Q: What does r2SCAN+D3(BJ)-ATM give for Zn2NI (Pnma, no. 62)?
A: The unit-cell volume is 312.8 Å³ and the number of formula units Z is 4.

Q: What does PBEsol give for InGa3SbAs3 (Pm, no. 6)?
A: The unit cell volume is 203.3 Å³ and the number of formula units Z is 1.

Q: What does PBE+U give for CaCuCrF6 (P-31c, no. 163)?
A: The unit-cell volume (Z = 2) is 249.8 Å³.

Task: estimate the PET-OMat-S+D3(BJ) (machine-learned potential) result for Ga5SbP3As (P1).
Answer: unit cell volume 221.9 Å³ and number of formula units Z 1